DFT results

When electrons in 4H-ZnS (P63mc) is calculated with HSE06 + SOC, the largest ratio of power factor to scattering time at 300 K is 1.8 ×10¹⁰ W/(m K² s), the largest ratio of power factor to scattering time at 600 K is 5.0 ×10¹⁰ W/(m K² s) and the largest ratio of power factor to scattering time at 900 K is 9.1 ×10¹⁰ W/(m K² s). When SnCa2GeN4 (Pmn2_1, No. 31) is calculated with r2SCAN (remark: elastically unstable), the crystallographic density D_x is 4.48 g/cm^3.